Computed values

With r2SCANh, we obtain for CaCu8Cd15In7BS32 (space group P1) a unit cell volume of 1458 Å³ and a number of formula units Z of 1.
With rSCAN, we obtain for MgScIrPt (space group P4mm) a unit cell volume (Z = 1) of 64.46 Å³.
Calculations on Cd2Mg4S5O (space group Cm) with MACE-MPA-0 (machine-learned potential) yield a unit cell volume (24 atoms) of 531.2 Å³ and a volume per atom of 22.13 Å³.
Calculations on Sr2PbGeO6 (space group Fm-3m) with SevenNet-l3i5 (machine-learned potential) yield a unit cell volume (Z = 4) of 541.7 Å³.
With HSE06, we obtain for Sc2FePd (space group P4/mmm) a cell volume V (Z = 1) of 65.47 Å³.
Calculations on Sc6VTe7I7 (space group R32) with r2SCAN+D4 yield a unit-cell volume (hexagonal axes, 126 atoms) of 4395 Å³.
With r2SCAN+rVV10, we obtain for CuMnInSe3 (space group Cm) a unit-cell volume of 291.8 Å³ and a number of atoms in the cell of 12.
Calculations on zirconium(III) nitride (ZrN) (space group P6_3/mmc) with LDA yield a unit-cell volume of 46.28 Å³ and a number of atoms in the cell of 4.
With PBEsol, we obtain for Cr2AlAs (space group P2_1) a unit-cell volume of 104.3 Å³ and a number of atoms in the cell of 8.
Calculations on wurtzite MgTe (space group P63mc) with PBEsol yield a unit-cell volume (4 atoms) of 133.3 Å³.
With r2SCAN+rVV10, we obtain for MgCu2As2 (space group P-3m1) a cell volume of 85.75 Å³ and a number of atoms in the cell of 5.
Calculations on L12 Ni3Pt with PBE yield a volume of the conventional unit cell of 48.82 Å³, a number of formula units Z of 1 and a volume per atom of 12.20 Å³.
Calculations on uranium nitride bromide (UNBr) (space group P4/nmm) with r2SCAN yield a unit cell volume (Z = 2) of 131.6 Å³.
Calculations on Y2Rh2Au (space group Cmmm) with r2SCAN yield a conventional cell volume (Z = 2) of 208.5 Å³ and a volume per atom of 20.85 Å³.
Calculations on Pd3TeS4Se (space group R3) with r2SCAN+D3(BJ) yield a volume of the conventional unit cell (hexagonal axes) of 505.9 Å³ and a number of formula units Z of 3.
Calculations on WMoS3Te (space group P3m1) with PBE+D3(BJ) yield a unit cell volume of 112.9 Å³, a number of atoms in the cell of 6 and a volume per atom of 18.81 Å³.
Calculations on 2H-carborundum (space group P6_3mc) with PBE+D3(BJ) yield a cell volume V of 41.08 Å³ and a number of atoms in the cell of 4.
With r2SCAN, we obtain for GeBiSbTe4 (space group C2/m) a unit cell volume (28 atoms) of 861.1 Å³ and a volume per atom of 30.76 Å³.
Calculations on CdZnO2 (space group I-42d) with PBEsol yield a unit-cell volume of 219.7 Å³ and a number of formula units Z of 4.
Calculations on Ba2AgF7 (space group C2/m) with r2SCAN+rVV10 yield a cell volume (20 atoms) of 327.0 Å³ and a volume per atom of 16.35 Å³.
With r2SCAN+rVV10, we obtain for TiTaS4 (space group P2/m) a volume of the unit cell (Z = 1) of 116.3 Å³.
Calculations on TiNb5 (space group C2/m) with r2SCAN yield a unit cell volume of 214.3 Å³ and a number of atoms in the cell of 12.
Calculations on PdCuZn (space group Cmcm) with r2SCAN yield a cell volume of 158.2 Å³ and a number of formula units Z of 4.
Calculations on La2YScO6 (space group P2_1/c) with PBEsol yield a conventional cell volume (20 atoms) of 280.3 Å³.
With SevenNet-l3i5 (machine-learned potential), we obtain for SrCaMoWO8 (space group I-4) a cell volume V of 347.2 Å³, a number of formula units Z of 2 and a volume per atom of 14.47 Å³.
Calculations on Pt5InAl (space group P4/mmm) with PBEsol yield a cell volume V (7 atoms) of 112.3 Å³.
With PBE, we obtain for orthorhombic TiNiSi (space group Pnma) a cell volume V of 158.8 Å³, a number of atoms in the cell of 12 and a volume per atom of 13.23 Å³.
Calculations on TaMoB (space group P4/mbm) with r2SCAN yield a unit cell volume of 154.4 Å³ and a number of atoms in the cell of 12.
Calculations on MgPbSnS3 (space group P3m1) with PBEsol yield a unit-cell volume of 134.3 Å³ and a number of formula units Z of 1.
Calculations on ThRhH6 (space group R-3m) with PBEsol yield a unit cell volume (hexagonal axes) of 197.8 Å³ and a number of formula units Z of 3.
With r2SCAN, we obtain for Sr2Ge2TeO9 (space group I222) a cell volume V (56 atoms) of 753.2 Å³ and a volume per atom of 13.45 Å³.
Calculations on In2SbBi (space group P-4m2) with r2SCAN+rVV10 yield a volume of the unit cell of 145.6 Å³ and a number of atoms in the cell of 4.